Y$_5$Pd$_4$Si$_6$ (Immm); r2SCAN; electric field gradient V$_{zz}$ at Pd: 6.96 ×10²¹ V/m²; (V$_{xx}$ − V$_{yy}$)/V$_{zz}$ at the Pd site: 0.40; Pd quadrupolar coupling magnitude: 111 MHz; frequency of the uppermost Pd NQR line: 32.4 MHz
Cu7P (Fm-3m); r2SCAN; electric field gradient V$_{zz}$ at P: 0.00 ×10²¹ V/m²
C$_{36}$H$_{30}$Ge$_2$O$_2$ (P$\bar{1}$); r2SCAN+rVV10; electric field gradient V$_{zz}$ at Ge: 14.9 ×10²¹ V/m²; (V$_{xx}$ − V$_{yy}$)/V$_{zz}$ at the Ge site: 0.07; Ge quadrupolar coupling magnitude: 70.4 MHz; frequency of the uppermost Ge NQR line: 11.7 MHz; electric field gradient V$_{zz}$ at O: 28.2 ×10²¹ V/m²; (V$_{xx}$ − V$_{yy}$)/V$_{zz}$ at the O site: 0.60
C13H15O4P (P21); r2SCAN+rVV10; electric field gradient V$_{zz}$ at P: 4.35 ×10²¹ V/m²; (V$_{xx}$ − V$_{yy}$)/V$_{zz}$ at the P site: 0.90
MnPd$_6$Cu (Fm$\bar{3}$m); r2SCAN; electric field gradient V$_{zz}$ at Pd: 2.45 ×10²¹ V/m²; (V$_{xx}$ − V$_{yy}$)/V$_{zz}$ at the Pd site: 0.15; Pd quadrupolar coupling magnitude: 39.2 MHz; frequency of the uppermost Pd NQR line: 11.7 MHz; electric field gradient V$_{zz}$ at Cu: 0.12 ×10²¹ V/m²; (V$_{xx}$ − V$_{yy}$)/V$_{zz}$ at the Cu site: 0.00
Sc$_4$CuS$_2$ (Cmcm); r2SCAN; electric field gradient V$_{zz}$ at Cu: -3.90 ×10²¹ V/m²; (V$_{xx}$ − V$_{yy}$)/V$_{zz}$ at the Cu site: 0.07; Cu quadrupolar coupling magnitude: 20.7 MHz; frequency of the uppermost Cu NQR line: 10.4 MHz; electric field gradient V$_{zz}$ at S: -0.14 ×10²¹ V/m²; (V$_{xx}$ − V$_{yy}$)/V$_{zz}$ at the S site: 0.26
ScAgGe (Pnma); r2SCAN; electric field gradient V$_{zz}$ at Ge: 8.12 ×10²¹ V/m²; (V$_{xx}$ − V$_{yy}$)/V$_{zz}$ at the Ge site: 0.19; Ge quadrupolar coupling magnitude: 38.5 MHz; frequency of the uppermost Ge NQR line: 6.39 MHz
Li2PdI6 (P-31m, trigonal); r2SCAN+rVV10; electric field gradient V$_{zz}$ at Li: 0.005 ×10²¹ V/m²; (V$_{xx}$ − V$_{yy}$)/V$_{zz}$ at the Li site: 0.00; Li quadrupolar coupling magnitude: 0.0050 MHz; frequency of the uppermost Li NQR line: 0.0025 MHz; electric field gradient V$_{zz}$ at I: 76.6 ×10²¹ V/m²; (V$_{xx}$ − V$_{yy}$)/V$_{zz}$ at the I site: 0.12
Ba3AgPuS6 (R-3c); r2SCAN+rVV10; electric field gradient V$_{zz}$ at S: 1.99 ×10²¹ V/m²; (V$_{xx}$ − V$_{yy}$)/V$_{zz}$ at the S site: 0.64; S quadrupolar coupling magnitude: 3.34 MHz; frequency of the uppermost S NQR line: 1.78 MHz
Cu$_2$VBr$_6$ (C2/c); r2SCAN+U+rVV10; electric field gradient V$_{zz}$ at Cu: -4.03 ×10²¹ V/m²; (V$_{xx}$ − V$_{yy}$)/V$_{zz}$ at the Cu site: 0.66; Cu quadrupolar coupling magnitude: 21.5 MHz; frequency of the uppermost Cu NQR line: 11.5 MHz; electric field gradient V$_{zz}$ at V: -6.70 ×10²¹ V/m²; (V$_{xx}$ − V$_{yy}$)/V$_{zz}$ at the V site: 0.22
CrFe$_2$GaN (C2/m); r2SCAN; electric field gradient V$_{zz}$ at Cr: -6.16 ×10²¹ V/m²; (V$_{xx}$ − V$_{yy}$)/V$_{zz}$ at the Cr site: 0.19; Cr quadrupolar coupling magnitude: 22.3 MHz; frequency of the uppermost Cr NQR line: 11.2 MHz; electric field gradient V$_{zz}$ at Fe: -6.09 ×10²¹ V/m²; (V$_{xx}$ − V$_{yy}$)/V$_{zz}$ at the Fe site: 0.79
NaAg$_2$AcF$_8$ (I422); r2SCAN; electric field gradient V$_{zz}$ at Ac: 16.0 ×10²¹ V/m²; (V$_{xx}$ − V$_{yy}$)/V$_{zz}$ at the Ac site: 0.00; electric field gradient V$_{zz}$ at F: 9.45 ×10²¹ V/m²; (V$_{xx}$ − V$_{yy}$)/V$_{zz}$ at the F site: 0.10
3R-silver nickelate; r2SCAN+U; electric field gradient V$_{zz}$ at Ag: -17.0 ×10²¹ V/m²; (V$_{xx}$ − V$_{yy}$)/V$_{zz}$ at the Ag site: 0.00; electric field gradient V$_{zz}$ at Ni: 0.06 ×10²¹ V/m²; (V$_{xx}$ − V$_{yy}$)/V$_{zz}$ at the Ni site: 0.01; Ni quadrupolar coupling magnitude: 0.232 MHz; frequency of the uppermost Ni NQR line: 0.116 MHz
Zr$_8$O$_2$N (P$\bar{3}$m1); r2SCAN; electric field gradient V$_{zz}$ at O: 3.98 ×10²¹ V/m²; (V$_{xx}$ − V$_{yy}$)/V$_{zz}$ at the O site: 0.00; O quadrupolar coupling magnitude: 2.47 MHz; frequency of the uppermost O NQR line: 0.740 MHz; electric field gradient V$_{zz}$ at N: -0.90 ×10²¹ V/m²; (V$_{xx}$ − V$_{yy}$)/V$_{zz}$ at the N site: 0.00
HfTiPt2 (Amm2); r2SCAN; electric field gradient V$_{zz}$ at Ti: -0.97 ×10²¹ V/m²; (V$_{xx}$ − V$_{yy}$)/V$_{zz}$ at the Ti site: 0.95
La$_2$Rh$_4$SnP$_3$ (P$\bar{4}$m2); r2SCAN; electric field gradient V$_{zz}$ at La: 6.40 ×10²¹ V/m²; (V$_{xx}$ − V$_{yy}$)/V$_{zz}$ at the La site: 0.96; La quadrupolar coupling magnitude: 31.9 MHz; frequency of the uppermost La NQR line: 6.16 MHz; electric field gradient V$_{zz}$ at Sn: -21.8 ×10²¹ V/m²; (V$_{xx}$ − V$_{yy}$)/V$_{zz}$ at the Sn site: 0.00
CaCu$_2$Al$_2$ (P4/nmm); r2SCAN; electric field gradient V$_{zz}$ at Ca: 0.73 ×10²¹ V/m²; (V$_{xx}$ − V$_{yy}$)/V$_{zz}$ at the Ca site: 0.00; Ca quadrupolar coupling magnitude: 0.723 MHz; frequency of the uppermost Ca NQR line: 0.155 MHz
CdMnCr$_4$Se$_8$ (F$\bar{4}$3m); r2SCAN; electric field gradient V$_{zz}$ at Cd: 0.00 ×10²¹ V/m²; electric field gradient V$_{zz}$ at Mn: 0.00 ×10²¹ V/m²; electric field gradient V$_{zz}$ at Cr: -1.02 ×10²¹ V/m²; (V$_{xx}$ − V$_{yy}$)/V$_{zz}$ at the Cr site: 0.00; Cr quadrupolar coupling magnitude: 3.71 MHz; frequency of the uppermost Cr NQR line: 1.85 MHz
Pt$_3$Bi$_2$S$_2$ (I2$_1$3); r2SCAN; electric field gradient V$_{zz}$ at Bi: 40.0 ×10²¹ V/m²; (V$_{xx}$ − V$_{yy}$)/V$_{zz}$ at the Bi site: 0.00; Bi quadrupolar coupling magnitude: 408 MHz; frequency of the uppermost Bi NQR line: 68.0 MHz; electric field gradient V$_{zz}$ at S: -3.46 ×10²¹ V/m²; (V$_{xx}$ − V$_{yy}$)/V$_{zz}$ at the S site: 0.00
LaGeO3Cl (C2/m, monoclinic); r2SCAN; electric field gradient V$_{zz}$ at La: -13.2 ×10²¹ V/m²; (V$_{xx}$ − V$_{yy}$)/V$_{zz}$ at the La site: 0.35; La quadrupolar coupling magnitude: 65.9 MHz; frequency of the uppermost La NQR line: 13.9 MHz; electric field gradient V$_{zz}$ at Ge: 13.0 ×10²¹ V/m²; (V$_{xx}$ − V$_{yy}$)/V$_{zz}$ at the Ge site: 0.22
KNaLaNbO$_5$ (P4/nmm); r2SCAN; electric field gradient V$_{zz}$ at Nb: 9.68 ×10²¹ V/m²; (V$_{xx}$ − V$_{yy}$)/V$_{zz}$ at the Nb site: 0.00; Nb quadrupolar coupling magnitude: 74.9 MHz; frequency of the uppermost Nb NQR line: 12.5 MHz
BaHgO$_2$ (R$\bar{3}$m); r2SCAN; electric field gradient V$_{zz}$ at Ba: 10.8 ×10²¹ V/m²; (V$_{xx}$ − V$_{yy}$)/V$_{zz}$ at the Ba site: 0.00; Ba quadrupolar coupling magnitude: 61.6 MHz; frequency of the uppermost Ba NQR line: 30.8 MHz; electric field gradient V$_{zz}$ at O: 13.5 ×10²¹ V/m²; (V$_{xx}$ − V$_{yy}$)/V$_{zz}$ at the O site: 0.00
Ruddlesden-Popper Sr$_2$ZrO$_4$ (I4/mmm); r2SCAN; electric field gradient V$_{zz}$ at Sr: -7.53 ×10²¹ V/m²; (V$_{xx}$ − V$_{yy}$)/V$_{zz}$ at the Sr site: 0.00; Sr quadrupolar coupling magnitude: 55.5 MHz; frequency of the uppermost Sr NQR line: 9.26 MHz; electric field gradient V$_{zz}$ at Zr: 1.17 ×10²¹ V/m²; (V$_{xx}$ − V$_{yy}$)/V$_{zz}$ at the Zr site: 0.00
PdN$_2$O$_2$ (R$\bar{3}$m); r2SCAN+rVV10; electric field gradient V$_{zz}$ at N: -11.5 ×10²¹ V/m²; (V$_{xx}$ − V$_{yy}$)/V$_{zz}$ at the N site: 0.00; N quadrupolar coupling magnitude: 5.69 MHz; frequency of the uppermost N NQR line: 4.27 MHz; electric field gradient V$_{zz}$ at O: -6.17 ×10²¹ V/m²; (V$_{xx}$ − V$_{yy}$)/V$_{zz}$ at the O site: 0.00
Li$_2$Eu$_5$O$_8$ (C2/m); r2SCAN; electric field gradient V$_{zz}$ at Li: -0.08 ×10²¹ V/m²; (V$_{xx}$ − V$_{yy}$)/V$_{zz}$ at the Li site: 0.03; Li quadrupolar coupling magnitude: 0.082 MHz; frequency of the uppermost Li NQR line: 0.041 MHz
Ni$_8$ZnGe$_2$ (C2/m); r2SCAN; electric field gradient V$_{zz}$ at Zn: -1.94 ×10²¹ V/m²; (V$_{xx}$ − V$_{yy}$)/V$_{zz}$ at the Zn site: 0.20; Zn quadrupolar coupling magnitude: 5.73 MHz; frequency of the uppermost Zn NQR line: 1.71 MHz; electric field gradient V$_{zz}$ at Ge: 6.26 ×10²¹ V/m²; (V$_{xx}$ − V$_{yy}$)/V$_{zz}$ at the Ge site: 0.76
Tl$_2$InNpI$_6$ (R3); r2SCAN+U; electric field gradient V$_{zz}$ at In: 0.83 ×10²¹ V/m²; (V$_{xx}$ − V$_{yy}$)/V$_{zz}$ at the In site: 0.00; In quadrupolar coupling magnitude: 15.4 MHz; frequency of the uppermost In NQR line: 2.57 MHz
Ba$_5$Ge$_2$Te$_2$ (Cmce); r2SCAN+rVV10; electric field gradient V$_{zz}$ at Ge: 13.3 ×10²¹ V/m²; (V$_{xx}$ − V$_{yy}$)/V$_{zz}$ at the Ge site: 0.07; Ge quadrupolar coupling magnitude: 62.9 MHz; frequency of the uppermost Ge NQR line: 10.5 MHz; electric field gradient V$_{zz}$ at Te: 1.97 ×10²¹ V/m²; (V$_{xx}$ − V$_{yy}$)/V$_{zz}$ at the Te site: 0.34
CaAgMnCl$_6$ (P$\bar{3}$1c); r2SCAN+U; electric field gradient V$_{zz}$ at Mn: -0.32 ×10²¹ V/m²; (V$_{xx}$ − V$_{yy}$)/V$_{zz}$ at the Mn site: 0.00; Mn quadrupolar coupling magnitude: 2.57 MHz; frequency of the uppermost Mn NQR line: 0.772 MHz; electric field gradient V$_{zz}$ at Cl: 13.4 ×10²¹ V/m²; (V$_{xx}$ − V$_{yy}$)/V$_{zz}$ at the Cl site: 0.61
Y$_8$As$_3$Te$_4$Se (R$\bar{3}$m); r2SCAN+rVV10; electric field gradient V$_{zz}$ at As: -0.72 ×10²¹ V/m²; (V$_{xx}$ − V$_{yy}$)/V$_{zz}$ at the As site: 0.26; As quadrupolar coupling magnitude: 5.42 MHz; frequency of the uppermost As NQR line: 2.74 MHz; electric field gradient V$_{zz}$ at Se: 0.07 ×10²¹ V/m²; (V$_{xx}$ − V$_{yy}$)/V$_{zz}$ at the Se site: 0.00
SrPd$_2$Zn$_4$ (P4$_2$/mnm); r2SCAN; electric field gradient V$_{zz}$ at Sr: -4.24 ×10²¹ V/m²; (V$_{xx}$ − V$_{yy}$)/V$_{zz}$ at the Sr site: 0.81; Sr quadrupolar coupling magnitude: 31.3 MHz; frequency of the uppermost Sr NQR line: 4.92 MHz; electric field gradient V$_{zz}$ at Pd: 12.1 ×10²¹ V/m²; (V$_{xx}$ − V$_{yy}$)/V$_{zz}$ at the Pd site: 0.30
MnNi$_2$Pt$_3$ (Cmmm); r2SCAN; electric field gradient V$_{zz}$ at Mn: -1.85 ×10²¹ V/m²; (V$_{xx}$ − V$_{yy}$)/V$_{zz}$ at the Mn site: 0.28; Mn quadrupolar coupling magnitude: 14.8 MHz; frequency of the uppermost Mn NQR line: 4.36 MHz